Experiment gives LaBi (Fm-3m) a formation enthalpy of -53 kcal/mol (NaCl type). DFT (PBEsol) gives rock-salt lanthanum monobismuthide a ΔH_f of -1.1 eV atom⁻¹.